Pm-3m TbMg(100) on R-3m CuCrO2(1-102) by r²SCAN+rVV10 with HSE06 band edges (remark: this method failed a lab check: a barrier's change between two metals on one substrate; 4f levels left out) => electron barrier 1.37 eV, hole barrier 1.89 eV
Ru2Ta (P6_3/mmc) by DFT-PBEsol => formation energy -0.2 eV per atom
Ga6ScY2 (P6/mmm) by DFT-r2SCAN => permittivity at 633 nm (ε1) 6.2, permittivity at 633 nm (ε2) 16
LaMg (Imma), on the lattice of LaIn by SCAN+rVV10 => density of states within about 0.2 eV of the Fermi level 0.994 states/eV per atom, mean Fermi velocity 3.045 10⁵ m/s
FrK2Ag3Bi2 (R-3m) by r²SCAN+rVV10 => field gradient Vzz (Fr) -4.45 ×10²¹ V/m², field gradient's asymmetry (Fr) 0.00, field gradient Vzz (K) 1.73 ×10²¹ V/m², field gradient's asymmetry (K) 0.00, quadrupole coupling size (K) 2.53 MHz, highest NQR line (K) 1.26 MHz
InCuZr (F-43m) by MACE-MPA-0 (machine-learned potential) => longitudinal speed of sound in a polycrystal 4.540 km/s, transverse speed of sound in a polycrystal 2.493 km/s, elastic Debye temperature 302.1 K
CsTlTiF6 (P312) by DFT-r2SCAN => formation energy -3.2 eV per atom
CuCd2GaTe4 (I-42m) by DD-RSH-CAM with spin-orbit coupling => computed band gap 1.4 eV